Calculated properties

[r²SCAN] Dy2S3 in #62: C44 = 43.0 GPa, C55 = 45.6 GPa, C66 = 48.9 GPa
[r²SCAN] Li4Al3Ge3O12Br in #218: C11 = 81.6 GPa, C12 = 42.6 GPa, C44 = 40.4 GPa
[r²SCAN] La8Zn2Ga in #12: C44 = 23.2 GPa, C55 = 8.0 GPa, C66 = 18.2 GPa, C15 = -3.7 GPa, C25 = -3.1 GPa, C35 = 2.6 GPa
[r2SCAN+rVV10] V4SiTe4 in Pbam: C44 = 14.2 GPa, C55 = 11.4 GPa, C66 = 14.3 GPa